Calculated properties

With r2SCAN, we obtain for ScNi₄Zn₈ in I4/mmm an energy above hull of 0.0 meV/atom, a cohesive energy of 2.94 eV/atom, a states at Fermi level of 0.50 per eV per atom, an unenhanced Sommerfeld coefficient of 15.2 mJ/(mol K²) and a density of 7.69 g/cm³.
Calculations on Ta₂MnFe in Fm3̄m with r2SCAN yield an energy above hull of 44 meV/atom, a cohesive energy of 6.02 eV/atom, a states at Fermi level of 0.47 per eV per atom, an unenhanced Sommerfeld coefficient of 4.48 mJ/(mol K²), a density of 13.8 g/cm³ and a formation energy with spin-orbit coupling of -0.081 eV/atom.
Calculations on TiNb₃Ga₄ in Pmn2₁ with r2SCAN yield an energy above hull of 110 meV/atom, a cohesive energy of 4.77 eV/atom, a states at Fermi level of 0.40 per eV per atom, an unenhanced Sommerfeld coefficient of 7.52 mJ/(mol K²) and a density of 7.77 g/cm³.
With r2SCAN, we obtain for HfNb₃Ru₄ in Pmmm an energy above hull of 80 meV/atom, a cohesive energy of 6.72 eV/atom, a states at Fermi level of 0.98 per eV per atom, an unenhanced Sommerfeld coefficient of 18.48 mJ/(mol K²), a density of 11.13 g/cm³ and a formation energy with spin-orbit coupling of -0.371 eV/atom.
With r2SCAN, we obtain for Hf₄C₃ in R3̄m an energy above hull of 36 meV/atom, a cohesive energy of 7.85 eV/atom, a states at Fermi level of 0.37 per eV per atom, an unenhanced Sommerfeld coefficient of 6.09 mJ/(mol K²), a density of 12.51 g/cm³ and a formation energy with spin-orbit coupling of -0.953 eV/atom.
With r2SCAN, we obtain for SrPdPt in Imma an energy above hull of 0.0 meV/atom, a cohesive energy of 4.67 eV/atom, a states at Fermi level of 0.52 per eV per atom, an unenhanced Sommerfeld coefficient of 3.69 mJ/(mol K²), a density of 10.75 g/cm³ and a formation energy with spin-orbit coupling of -0.791 eV/atom.
Calculations on TaNb₂Ir₃ in P4/mmm with r2SCAN yield an energy above hull of 14 meV/atom, a cohesive energy of 7.64 eV/atom, a states at Fermi level of 0.73 per eV per atom, an unenhanced Sommerfeld coefficient of 10.38 mJ/(mol K²), a density of 16.48 g/cm³ and a formation energy with spin-orbit coupling of -0.609 eV/atom.
With r2SCAN, we obtain for Sc₈ZnGa₂ in C2/m an energy above hull of 68 meV/atom, a cohesive energy of 3.89 eV/atom, a states at Fermi level of 0.66 per eV per atom, an unenhanced Sommerfeld coefficient of 17.1 mJ/(mol K²) and a density of 3.94 g/cm³.
With r2SCAN, we obtain for ErCo6Ge6 in P6/mmm an energy above hull of 67 meV/atom, a states at Fermi level of 0.23 per eV per atom, an unenhanced Sommerfeld coefficient of 7.2 mJ/(mol K²), a density of 9.24 g/cm³ and a net moment without 4f moments of 0.00 μB per formula unit.
Calculations on Ag₃MnBr₈ in C2/m with r2SCAN+U+rVV10 yield an energy above hull of 18 meV/atom, a states at Fermi level of 0.46 per eV per atom, an unenhanced Sommerfeld coefficient of 13.0 mJ/(mol K²) and a density of 5.20 g/cm³.
Calculations on RbAg₂TcCl₈ in P1̄ with r2SCAN+rVV10 yield an energy above hull of 51 meV/atom, a cohesive energy of 3.12 eV/atom, a states at Fermi level of 0.11 per eV per atom, an unenhanced Sommerfeld coefficient of 3.1 mJ/(mol K²) and a density of 3.79 g/cm³.
Calculations on Mg₃Ir₂ZnSi₂ in P3m1 with r2SCAN yield an energy above hull of 8 meV/atom, a cohesive energy of 4.38 eV/atom, a states at Fermi level of 0.17 per eV per atom, an unenhanced Sommerfeld coefficient of 3.12 mJ/(mol K²), a density of 7.49 g/cm³ and a formation energy with spin-orbit coupling of -0.598 eV/atom.
Calculations on La₂MgSn in P4/mmm with r2SCAN yield an energy above hull of 71 meV/atom, a cohesive energy of 3.74 eV/atom, a states at Fermi level of 0.64 per eV per atom, an unenhanced Sommerfeld coefficient of 6.00 mJ/(mol K²), a density of 5.73 g/cm³ and a formation energy with spin-orbit coupling of -0.536 eV/atom.
Calculations on YMnC₂ in P6₃/mmc with r2SCAN yield an energy above hull of 38 meV/atom, a cohesive energy of 5.97 eV/atom, a states at Fermi level of 0.26 per eV per atom, an unenhanced Sommerfeld coefficient of 2.48 mJ/(mol K²) and a density of 5.63 g/cm³.
Calculations on Y3ZnN in Pm-3m with r2SCAN yield an energy above hull of 54 meV/atom, a cohesive energy of 4.65 eV/atom, a states at Fermi level of 0.47 per eV per atom, an unenhanced Sommerfeld coefficient of 5.50 mJ/(mol K²) and a density of 5.31 g/cm³.
Calculations on Ti₆Mn₅Ir in Immm with r2SCAN yield an energy above hull of 0.0 meV/atom, a cohesive energy of 4.60 eV/atom, a states at Fermi level of 0.65 per eV per atom, an unenhanced Sommerfeld coefficient of 18.5 mJ/(mol K²), a density of 7.60 g/cm³ and a formation energy with spin-orbit coupling of -0.315 eV/atom.
With r2SCAN, we obtain for CrNi12Cu3 in P4/mmm an energy above hull of 45 meV/atom, a cohesive energy of 4.39 eV/atom, a states at Fermi level of 0.86 per eV per atom, an unenhanced Sommerfeld coefficient of 32.3 mJ/(mol K²) and a density of 9.13 g/cm³.
With r2SCAN+rVV10, we obtain for Sn₅Te₆ in R3̄m an energy above hull of 0.0 meV/atom, a cohesive energy of 3.21 eV/atom, a states at Fermi level of 0.42 per eV per atom, an unenhanced Sommerfeld coefficient of 11.0 mJ/(mol K²), a density of 6.45 g/cm³ and a formation energy with spin-orbit coupling of -0.260 eV/atom.
With r2SCAN, we obtain for La₅FeAu₂ in Pbam an energy above hull of 81 meV/atom, a cohesive energy of 4.29 eV/atom, a states at Fermi level of 0.87 per eV per atom, an unenhanced Sommerfeld coefficient of 16.32 mJ/(mol K²), a density of 8.31 g/cm³ and a formation energy with spin-orbit coupling of -0.409 eV/atom.
With r2SCAN, we obtain for CaAu₄As₂ in R3̄m an energy above hull of 128 meV/atom, a cohesive energy of 3.38 eV/atom, a states at Fermi level of 0.12 per eV per atom, an unenhanced Sommerfeld coefficient of 2.03 mJ/(mol K²), a density of 11.58 g/cm³ and a formation energy with spin-orbit coupling of -0.302 eV/atom.
With r2SCAN+rVV10, we obtain for Y₈CAs₃Te₄ in R3̄m an energy above hull of 22 meV/atom, a cohesive energy of 5.45 eV/atom, a states at Fermi level of 0.36 per eV per atom, an unenhanced Sommerfeld coefficient of 13.8 mJ/(mol K²), a density of 5.92 g/cm³ and a formation energy with spin-orbit coupling of -1.593 eV/atom.
With r2SCAN, we obtain for Pd3Au2Sb in Cmmm an energy above hull of 73 meV/atom, a cohesive energy of 3.84 eV/atom, a states at Fermi level of 0.50 per eV per atom, an unenhanced Sommerfeld coefficient of 7.08 mJ/(mol K²), a density of 13.7 g/cm³ and a formation energy with spin-orbit coupling of -0.220 eV/atom.
Calculations on La₂Pt₃Ge₄Si in P4̄m2 with r2SCAN yield an energy above hull of 74 meV/atom, a cohesive energy of 5.40 eV/atom, a states at Fermi level of 0.35 per eV per atom, an unenhanced Sommerfeld coefficient of 8.3 mJ/(mol K²), a density of 10.06 g/cm³ and a formation energy with spin-orbit coupling of -0.881 eV/atom.
With r2SCAN, we obtain for Rh₃PtSi₂ in Pmc2₁ an energy above hull of 76 meV/atom, a cohesive energy of 5.95 eV/atom, a states at Fermi level of 0.59 per eV per atom, an unenhanced Sommerfeld coefficient of 8.40 mJ/(mol K²), a density of 11.48 g/cm³ and a formation energy with spin-orbit coupling of -0.719 eV/atom.
With r2SCAN, we obtain for Zr₄SiAs in P4/mcc an energy above hull of 16 meV/atom, a cohesive energy of 5.98 eV/atom, a states at Fermi level of 0.33 per eV per atom, an unenhanced Sommerfeld coefficient of 4.62 mJ/(mol K²) and a density of 6.61 g/cm³.
With r2SCAN, we obtain for Fe₅Pd₇ in C2/m an energy above hull of 34 meV/atom, a cohesive energy of 4.44 eV/atom, a states at Fermi level of 0.63 per eV per atom, an unenhanced Sommerfeld coefficient of 17.8 mJ/(mol K²) and a density of 10.13 g/cm³.
Calculations on Pd₆AuAl₂ in C2/m with r2SCAN yield an energy above hull of 59 meV/atom, a cohesive energy of 4.45 eV/atom, a states at Fermi level of 0.33 per eV per atom, an unenhanced Sommerfeld coefficient of 7.02 mJ/(mol K²), a density of 11.01 g/cm³ and a formation energy with spin-orbit coupling of -0.535 eV/atom.
Calculations on La₆Sb₃P₂Se in C2/m with r2SCAN+rVV10 yield an energy above hull of 32 meV/atom, a cohesive energy of 5.38 eV/atom, a states at Fermi level of 0.23 per eV per atom, an unenhanced Sommerfeld coefficient of 6.4 mJ/(mol K²), a density of 5.95 g/cm³ and a formation energy with spin-orbit coupling of -1.751 eV/atom.
Calculations on La₃Zn₃Al in C2/m with r2SCAN yield an energy above hull of 31 meV/atom, a cohesive energy of 3.20 eV/atom, a states at Fermi level of 0.65 per eV per atom, an unenhanced Sommerfeld coefficient of 10.78 mJ/(mol K²) and a density of 5.97 g/cm³.
Calculations on Zr2Ni3PtSi4 in P-4m2 with r2SCAN yield an energy above hull of 15 meV/atom, a cohesive energy of 5.84 eV/atom, a states at Fermi level of 0.40 per eV per atom, an unenhanced Sommerfeld coefficient of 9.4 mJ/(mol K²), a density of 7.84 g/cm³ and a formation energy with spin-orbit coupling of -0.871 eV/atom.
With r2SCAN, we obtain for Sr₂PdAg₃Sn₄ in P4̄m2 an energy above hull of 38 meV/atom, a cohesive energy of 3.37 eV/atom, a states at Fermi level of 0.45 per eV per atom, an unenhanced Sommerfeld coefficient of 10.6 mJ/(mol K²), a density of 7.17 g/cm³ and a formation energy with spin-orbit coupling of -0.438 eV/atom.
Calculations on CsCdSb in P4/nmm with r2SCAN+rVV10 yield an energy above hull of 0.0 meV/atom, a cohesive energy of 2.17 eV/atom, a states at Fermi level of 0.09 per eV per atom, an unenhanced Sommerfeld coefficient of 0.66 mJ/(mol K²), a density of 5.67 g/cm³ and a formation energy with spin-orbit coupling of -0.536 eV/atom.